Computed values

crystal, functional, result
P4/mmm NbIr(110) on P63/mmc Li3P(10-10), r2SCAN+rVV10, shortest film–substrate distance 2.47 angstrom; interfacial dipole energy 2.63 eV
NbP(001) [I4_1md]/BaNiO3(11-20) [P6_3/mmc] stack, r2SCAN+rVV10, shortest film–substrate distance 1.82 angstrom
Fd-3m YNi2(111) on P-3m1 La2O3(0001), r2SCAN+rVV10, shortest film–substrate distance 1.97 angstrom; interfacial dipole energy 1.30 eV
TaN(100) [Fm-3m]/SnF4(001) [I4/mmm] stack, r2SCAN+rVV10, shortest film–substrate distance 1.92 angstrom; interfacial dipole energy -3.75 eV
"Fm-3m ScN(100) on Pn-3m SiC2N4(100), fit 2", r2SCAN+rVV10, shortest film–substrate distance 1.73 angstrom
TiN(100) [Fm-3m]/Ca2PI(10-14) [R-3m] stack, r2SCAN+rVV10, shortest film–substrate distance 2.59 angstrom; interfacial dipole energy -0.0597 eV
Fm-3m Au(111) on P63mc PbI2(0001), r2SCAN+rVV10, shortest film–substrate distance 3.13 angstrom; interfacial dipole energy 0.849 eV
"CuInTe2(001) [I-42d]/AgI(100) [F-43m] stack, fit 2", r2SCAN+rVV10, shortest cross-interface distance d_min 2.72 angstrom
HfN(100) [Fm-3m]/CaBr2(100) [Pnnm] stack, r2SCAN+rVV10, shortest film–substrate distance 2.83 angstrom; interfacial dipole energy -1.55 eV
Ni3Sn4(100) [C2/m]/LaBO3(100) [Pnma] stack, r2SCAN+rVV10, shortest film–substrate distance 1.93 angstrom
Ba2In2O5(100) [Ima2]/InAs(100) [F-43m] stack, r2SCAN+rVV10, shortest film–substrate distance 2.03 angstrom
Co(0001) [P6_3/mmc]/InAs(110) [F-43m] stack, r2SCAN+rVV10, shortest film–substrate distance 2.39 angstrom; interfacial dipole energy 0.75 eV
Pm-3m NdCd(100) on P4/nmm SnO(001), r2SCAN+rVV10, shortest film–substrate distance 3.52 angstrom; interfacial dipole energy -1.12 eV
NbIr3(111) [Pm-3m]/WSe2(0001) [P6_3/mmc] stack, r2SCAN+rVV10, shortest film–substrate distance 2.53 angstrom; interfacial dipole energy 1.04 eV
MoTe2(001) [P2_1/m]/As2Te3(001) [C2/m] stack, r2SCAN+rVV10, shortest film–substrate distance 3.35 angstrom; interfacial dipole energy 0.07 eV
Pt3Te4(0001) [R-3m]/MgCN2(01-12) [R-3m] stack, r2SCAN+rVV10, shortest film–substrate distance 3.18 angstrom; interfacial dipole energy 0.08 eV
Hf5Al3N(0001) [P6_3/mcm]/InSe(0001) [P6_3/mmc] stack, r2SCAN+rVV10, shortest film–substrate distance 2.13 angstrom; interfacial dipole energy -1.92 eV
Tc(10-10) [P6_3/mmc]/ZnGa2O4(100) [Fd-3m] stack, r2SCAN+rVV10, shortest film–substrate distance 2.00 angstrom
InN(11-20) [P6_3mc]/ZnGa2O4(100) [Fd-3m] stack, r2SCAN+rVV10, shortest film–substrate distance 1.90 angstrom; interfacial dipole energy -1.54 eV
Ia-3 In2O3(100) on Fd-3m Gd2Ti2O7(100), r2SCAN+rVV10, shortest film–substrate distance 1.88 angstrom
ScSe(100) [Fm-3m]/BiOI(001) [P4/nmm] stack, r2SCAN+rVV10, shortest film–substrate distance 2.99 angstrom
NiAl(110) [Pm-3m]/MgMoN2(10-12) [P6_3/mmc] stack, r2SCAN+rVV10, shortest film–substrate distance 1.94 angstrom; interfacial dipole energy 0.471 eV
Au(100) [Fm-3m]/CoAsS(010) [Pca2_1] stack, r2SCAN+rVV10, shortest film–substrate distance 2.41 angstrom; interfacial dipole energy 0.19 eV
Fm-3m Co2MnGe(110) on P-4m2 InGaAs2(100) [zincblende (110)], r2SCAN+rVV10, shortest film–substrate distance 2.30 angstrom; interfacial dipole energy 0.41 eV